First-principles data

At the r2SCAN meta-GGA level, Si (silicon) in P$\bar{3}$m1 shows a cell volume (66 atoms) of 1421 Å³.

According to GGA-PBEsol, orthorhombic lithium copper vanadate has a unit cell volume (Z = 4) of 282.2 Å³.

According to r²SCAN+SOC, GaAlNP in R3m has a unit-cell volume (hexagonal axes) of 367.7 Å³ and a number of formula units Z of 6.

According to MACE-MPA-0 (machine-learned potential), SnCu$_3$O$_4$ in Amm2 has a volume of the unit cell (16 atoms) of 209.0 Å³ and a volume per atom of 13.06 Å³.

At the GGA-PBEsol level, ZnZr4N6 in C2/m shows a unit cell volume (Z = 2) of 282.5 Å³.

According to r2SCAN meta-GGA, NiPd$_4$In$_5$ in P4/mmm has a unit cell volume (10 atoms) of 169.8 Å³.

At the r2SCAN meta-GGA level, WIr$_2$Co in I4/mmm shows a conventional cell volume of 110.5 Å³ and a number of formula units Z of 2.

According to GGA-PBEsol, HfSnSi$_2$O$_8$ in Pmmm has a conventional cell volume of 122.9 Å³, a number of formula units Z of 1 and a volume per atom of 10.24 Å³.

According to r2SCAN meta-GGA, Ta2NiAl3 in P63/mmc has a conventional cell volume (12 atoms) of 174.9 Å³.

According to r2SCAN meta-GGA, La$_2$LuTaO$_7$ in Cmmm has a unit cell volume of 320.0 Å³ and a number of formula units Z of 2.

According to r²SCAN+rVV10, PbBiO$_2$Br (lead bismuth oxybromide) in I4mm has a conventional cell volume of 201.9 Å³ and a number of atoms in the cell of 10.

At the PET-OMAD-S+D3(BJ) (machine-learned potential) level, defect chalcopyrite ZnGa2S4 in I-4 shows a unit-cell volume of 273.9 Å³ and a number of formula units Z of 2.